First-principles data

[PBEsol+DMFT] tetragonal Cu1 Ni4 Pt5 (space group P4/mmm, tetragonal): electronic heat capacity coefficient γ = 69.47 mJ/(mol K²)
[PBEsol+DMFT] orthorhombic Al2 Ni1 Sc1 (space group Cmcm, orthorhombic): electronic heat capacity coefficient γ = 4.456 mJ/(mol K²)
[PBEsol+DMFT] tetragonal Co3 Rh2 (space group I4/mmm, tetragonal): electronic heat capacity coefficient γ = 62.05 mJ/(mol K²)
[PBEsol+DMFT] trigonal Al2 C2 Cr1 Nb3 (space group P3m1, trigonal): electronic heat capacity coefficient γ = 8.272 mJ/(mol K²)